DFT results

At the r2SCAN meta-GGA level, CuSeO4 (space group No. 11) shows a shear modulus G of 29.5 GPa, a modulus of elasticity of 76.0 GPa, a negative ratio of transverse to axial strain of 0.29, a density of 4.69 g/cm^3, a bulk modulus of 54.2 GPa and a universal anisotropy of 1.4.
According to r2SCAN meta-GGA, Rb2SnTe3O12 (space group No. 166) has an energy above the convex hull of 0.0 meV/atom, an E_coh of 3.98 eV atom⁻¹, a density of 5.40 g/cm^3 and an E_form (SOC) of -1.431 eV atom⁻¹.
According to r²SCAN+rVV10, KNb2PS10 (space group No. 29) has an energy above the convex hull of 0.0 meV/atom, an E_coh of 4.34 eV atom⁻¹ and a density of 2.95 g/cm^3.
According to HSE06 with spin-orbit coupling, AgAlTe2 (space group I-42d) (on the r2SCAN+rVV10 structure) has a computed band-gap energy of 1.9 eV. Measurements on it find a band gap of 2.27 eV.
At the r²SCAN+rVV10 level, an IrGe(101) (Pnma)/LiI(111) (Fm-3m) stack (remark: this method failed a lab check: work of separation) shows a work of interfacial separation of 0.674 J/m2.
According to MS-PBEl, HfPtNiAl (space group No. 216) has an average volume per atom of 15 Å³/atom.
According to HSE06 hybrid DFT, a (110)-oriented film of PdCuZnAl (ca. 11 Å thick, outermost aluminum exchanged for indium) has a computed band-gap energy of 0.0 eV.
At the r2SCAN meta-GGA level, MgTaRuRh (space group No. 216) shows a lightness (L*) of 74, a CIE 1976 a* coordinate of 5, a CIELAB b* of -3 and a chroma C* of 6.
At the r2SCAN meta-GGA level, Ti8Sb (space group No. 139) shows a density of 5.29 g/cm^3, an energy relative to competing phases of 45 meV/atom, an E_coh of 4.60 eV atom⁻¹ and a density of states at the Fermi energy of 1.11 per eV per atom.
According to r2SCAN meta-GGA, Mn2Cu4InSn (space group No. 166) has a local magnetic moment on Mn of 3.96 μ_B and a local magnetic moment on In of -0.04 μ_B.
At the r²SCAN+U+rVV10 level, CsTlWCl6 (space group P312) shows an AFM–PM transition temperature T_N of 3.5 K, a mean-field critical temperature of 4.6 K, a Weiss constant θ of 2.1 K, a bandwidth of the spin-wave dispersion of 1.6 meV, a maximum magnon propagation speed of 0.44 km s⁻¹ and a spin-wave velocity along the slowest direction of 0.32 km s⁻¹.
According to MS0, Nb5Te2 (space group No. 139) (ε_biax = +2% in the (001) plane) has a DOS within ~0.2 eV of E_F of 0.849 states/eV per atom.
According to r²SCAN+rVV10, K3BiPu2Se6 (space group No. 12) has an energy above the convex hull of 0.0 meV/atom, an E_coh of 3.95 eV atom⁻¹ and a density of 5.94 g/cm^3.
According to r²SCAN and HSE06, Sr2CuWO6 (space group I4/m) has an optical dielectric constant of 4.41, an ε_0 − ε_∞ of 18.3, a refraction index of 2.10, a birefringence Δn of 0.109, a sub-bandgap reflectance of 0.126 and an electronic polarizability α_e of 15.8 Å³ per formula unit.
According to r2SCAN meta-GGA, Sc2Ir5GeB2 (space group No. 127) has a ⟨q_Bader⟩(Sc) of 1.69 e, a ⟨q_Bader⟩(Ir) of -0.78 e, a ⟨q_Bader⟩(Ge) of 0.45 e and a ⟨q_Bader⟩(B) of 0.03 e.
At the r2SCAN meta-GGA level, Y6ZnSn2 (space group No. 189) shows an orbital-resolved DOS at E_F for Y 4d (eV⁻¹ per Y atom) of 0.66, an orbital-resolved DOS at E_F for Zn 3d (eV⁻¹ per Zn atom) of 0.012, an orbital-resolved DOS at E_F for Sn 5s (eV⁻¹ per Sn atom) of 0.006 and an orbital-resolved DOS at E_F for Sn 5p (eV⁻¹ per Sn atom) of 0.12.
According to r2SCAN meta-GGA, Sc6GeSb2Te3 (space group C2/m) has a Te 5p orbital occupancy per atom of 4.7 and a normalized first moment of the occupied Te 5p projected density of states about E_F of -4.09 eV.
According to DFT (PBEsol), Ca2LaBiO6 (space group No. 148) (remark: doubtful) has an electron band mass of 0.65 m0.
At the r²SCAN+rVV10 level, amorphous 52.7In2O3–32.1SnO2–15.3ZnO (mol%) (remark: a learned potential made the glass) shows a high-frequency dielectric constant ε_∞ of 4.47 and an ε_static of 16.6.
At the r2SCAN meta-GGA level, K3NaAm2O6 (space group No. 15) shows an absolute difference between majority- and minority-spin VBM energies of 2.03 eV and a width of the fully spin-polarized energy window above the CBM of 2.11 eV.
According to Stillinger-Weber (force field), Cd4ZnSe3STe (space group No. 5) (C2-type order, 40% pairs of dissimilar atoms) has an average volume per atom of 27 Å³/atom.
According to RPBE, the LaNiIn(101) surface (space group No. 62) has a RPBE E_ads(N2, molecular) of -0.87 eV.
At the r²SCAN+U+rVV10 level, Fr2FeCl6 (space group No. 225) shows a computed band gap including spin-orbit coupling of 0.00 eV.
At the r2SCAN meta-GGA level, NpF4 (space group No. 15) shows a net spin moment of 0.0 μB per atom.